First-principles data

We ran DFT (r2SCAN) on tetragonal RhPt5Zn4 (space group P4/mmm) and found that its DOS(E_F) (with SOC) is 0.39 per eV per atom and its E_coh (SOC) is 4.16 eV per atom.
When trigonal La3RhSe2 (space group P-3m1) is calculated with DFT (r2SCAN), the calculated electronic band gap is 0.0 eV.
We ran DFT (r2SCAN) on Ba3Y2ReO9 (space group P-3m1) and found that its DOS(E_F) is 0.14 per eV per atom.
We ran DFT (r2SCAN) on the (211) surface plane of cubic CeRu4P12 (space group Im-3) (terminated by a half-occupied layer of P, with P and CeRu2 beneath and, on the other side, terminated by a half-occupied layer of P, with P, P, P and Ru2P2 beneath) and found that its average surface energy is 1.81 J m-2 and its mean direction-averaged surface stress (tensile positive) is 0.1 N/m.
When cubic Ni12Zn4B (space group Im-3m) is calculated with DFT (r2SCAN), the site magnetic moment (max.) is 0.51 Bohr magnetons, the saturation magnetisation μ_0M_s is 0.25 T, the magnitude of the spin polarisation of the Fermi-level density of states is 73 % and the FM stabilisation energy against the most favourable competing order is 39 meV per magnetic atom.
When apatite-type Ba5Mn3O12F is calculated with r2SCAN+U, the energy above the ground-state hull is 15 meV per atom and the ρ is 4.99 g/cm3.
When cubic KYHfTiO6 (space group F-43m) is calculated with GW (G0W0 from HSE06), the calculated lowest direct bandgap is 4.305 eV.
We ran DFT (r2SCAN) on Cu2Au4Zn3 (space group C2/m) and found that its imaginary part of the interband dielectric function at 3 eV is 9.8 and its imaginary part of the interband dielectric function at 5 eV is 4.8.
When orthorhombic Hf2ZnGa3 (space group Cmmm) is calculated with DFT (r2SCAN), the K_0 is 117 GPa.
When ZrTaC2 (space group R-3m) is calculated with Eliashberg theory (on r2SCAN's linear response, with PBEsol's spin-orbit correction), the electronic heat capacity coefficient calculated with r2SCAN, after any correction for spin-orbit interaction is 4.09 mJ/(mol K²), the anisotropic Migdal–Eliashberg critical temperature T_c (r²SCAN, SOC-corrected where applicable) is 4.6 K, the λ is 0.59, the isotropic Eliashberg T_c is 4.4 K, the spread of the SC gap Δ(k) over the FS (r2SCAN, incl. any SOC correction) is 30 % and the intrinsic London penetration depth from r²SCAN, with any correction for spin-orbit coupling is 40 nm.
When tetragonal ScV2N (space group P4/nmm) is calculated with DFT (r2SCAN), the ρ is 5.27 g/cm3, the E_hull (compound itself excluded from the hull) is 28 meV per atom, the cohesive energy per atom is 5.60 eV per atom and the DOS at E_F is 0.68 per eV per atom.
When monoclinic Sr2Sb3 (space group P2_1/c) is calculated with r2SCAN+rVV10, the electron effective mass along a direction 19° from [001] is 0.24 m0, the electron effective mass at 19° from the normal to the bc plane is 0.38 m0 and the electron effective mass along [010] is 0.53 m0.